Simulation summary

Crystal & Space group & Functional & Largest electrons' part of the Pockels coefficient [pm/V] \\
\hline
Ba₂InSbSe₅ & Cmc2₁, orthorhombic & r2SCAN and r2SCAN+rVV10 & 0.90 \\